Ce1 Fe1 H5 (Immm, orthorhombic) by r2SCAN → electrons per atom (filled shells, Ce 5d) 2.0, band centre from the Fermi level (filled shells, Ce 5d) -4.41 eV, electrons per atom (filled shells, Ce 4f) 1.2, band centre from the Fermi level (filled shells, Ce 4f) -0.68 eV, electrons per atom (filled shells, Fe 3d) 7.0, band centre from the Fermi level (filled shells, Fe 3d) -1.55 eV
Ga2 In1 Ru1 Sc4 (R-3m, rhombohedral) by r2SCAN → electrons per atom (filled shells, In 5p) 2.4, band centre from the Fermi level (filled shells, In 5p) -2.86 eV, electrons per atom (filled shells, Ga 4s) 1.2, band centre from the Fermi level (filled shells, Ga 4s) -6.88 eV, electrons per atom (filled shells, Ga 4p) 2.5, band centre from the Fermi level (filled shells, Ga 4p) -2.68 eV
Mo5 Ti1 (C2/m, monoclinic) by r2SCAN → electrons per atom (filled shells, Ti 3d) 2.8, band centre from the Fermi level (filled shells, Ti 3d) -1.80 eV, electrons per atom (filled shells, Mo 4d) 5.2, band centre from the Fermi level (filled shells, Mo 4d) -2.52 eV
Al2 Cu4 Sc1 Ti1 (P4/mmm, tetragonal) by r2SCAN → electrons per atom (filled shells, Sc 3d) 2.1, band centre from the Fermi level (filled shells, Sc 3d) -2.42 eV, electrons per atom (filled shells, Ti 3d) 3.1, band centre from the Fermi level (filled shells, Ti 3d) -2.21 eV, electrons per atom (filled shells, Cu 3d) 9.7, band centre from the Fermi level (filled shells, Cu 3d) -3.75 eV
Hf2 Pd1 Pt1 (Amm2, orthorhombic) by r2SCAN → electrons per atom (filled shells, Hf 5d) 2.9, band centre from the Fermi level (filled shells, Hf 5d) -2.78 eV, electrons per atom (filled shells, Pd 4d) 9.1, band centre from the Fermi level (filled shells, Pd 4d) -4.13 eV, electrons per atom (filled shells, Pt 5d) 8.8, band centre from the Fermi level (filled shells, Pt 5d) -4.28 eV
La3RhSi3 (C2/m) by r2SCAN → electrons per atom (filled shells, La 5d) 2.2, band centre from the Fermi level (filled shells, La 5d) -2.05 eV, electrons per atom (filled shells, La 4f) 0.2, band centre from the Fermi level (filled shells, La 4f) -1.62 eV, electrons per atom (filled shells, Rh 4d) 8.3, band centre from the Fermi level (filled shells, Rh 4d) -2.78 eV
CO2 (Pa-3) by r²SCAN+rVV10 → electrons per atom (filled shells, C 2p) 1.7, band centre from the valence band top (filled shells, C 2p) -4.11 eV, electrons per atom (filled shells, O 2p) 4.5, band centre from the valence band top (filled shells, O 2p) -2.64 eV
CuZnNiF6 (P42nm) by r²SCAN+U → electrons per atom (filled shells, F 2p) 5.8, band centre from the valence band top (filled shells, F 2p) -3.47 eV
Lu1 O4 Pu1 (P4/mmm, tetragonal) by r²SCAN+U → electrons per atom (filled shells, Lu 5d) 1.1, band centre from the valence band top (filled shells, Lu 5d) -3.50 eV, electrons per atom (filled shells, Lu 4f) 14, band centre from the valence band top (filled shells, Lu 4f) -2.31 eV, electrons per atom (filled shells, Pu 6d) 1.4, band centre from the valence band top (filled shells, Pu 6d) -4.09 eV
Mn1 O5 Zn4 (Cm, monoclinic) by r²SCAN+U → electrons per atom (filled shells, Zn 3d) 9.9, band centre from the valence band top (filled shells, Zn 3d) -5.09 eV, electrons per atom (filled shells, Mn 3d) 5.2, band centre from the valence band top (filled shells, Mn 3d) -2.02 eV, electrons per atom (filled shells, O 2p) 5.4, band centre from the valence band top (filled shells, O 2p) -3.54 eV
BaLaAg2Sb2 (P-3m1) by r²SCAN+rVV10 → electrons per atom (filled shells, Ag 4d) 9.8, band centre from the Fermi level (filled shells, Ag 4d) -5.69 eV, electrons per atom (filled shells, Sb 5s) 1.6, band centre from the Fermi level (filled shells, Sb 5s) -10.03 eV, electrons per atom (filled shells, Sb 5p) 4.2, band centre from the Fermi level (filled shells, Sb 5p) -2.94 eV
Sb4As3Se (Pm) by r²SCAN+rVV10 → electrons per atom (filled shells, As 4p) 3.5, band centre from the Fermi level (filled shells, As 4p) -3.89 eV, electrons per atom (filled shells, Se 4p) 4.3, band centre from the Fermi level (filled shells, Se 4p) -4.02 eV
At6 Fr2 Gd1 Li1 (Fm-3m, cubic) by r²SCAN+rVV10 → electrons per atom (filled shells, Gd 5d) 1.9, band centre from the valence band top (filled shells, Gd 5d) -2.27 eV, electrons per atom (filled shells, Gd 4f) 7.1, band centre from the valence band top (filled shells, Gd 4f) -4.94 eV, electrons per atom (filled shells, At 6p) 5.5, band centre from the valence band top (filled shells, At 6p) -1.37 eV
B2 La1 N3 Ni2 Y2 (I4/mmm, tetragonal) by r2SCAN → electrons per atom (filled shells, La 5d) 1.6, band centre from the Fermi level (filled shells, La 5d) -3.03 eV, electrons per atom (filled shells, La 4f) 0.2, band centre from the Fermi level (filled shells, La 4f) -2.26 eV, electrons per atom (filled shells, Y 4d) 1.6, band centre from the Fermi level (filled shells, Y 4d) -3.39 eV
RbLiRe2O8 (C2/m) by r2SCAN → electrons per atom (filled shells, Rb 4p) 6.0, band centre from the valence band top (filled shells, Rb 4p) -7.65 eV, electrons per atom (filled shells, Re 5d) 3.9, band centre from the valence band top (filled shells, Re 5d) -3.91 eV, electrons per atom (filled shells, O 2p) 4.7, band centre from the valence band top (filled shells, O 2p) -1.71 eV
In5 Ni1 Ti1 (P4/mmm, tetragonal) by r2SCAN → electrons per atom (filled shells, In 5p) 2.1, band centre from the Fermi level (filled shells, In 5p) -3.97 eV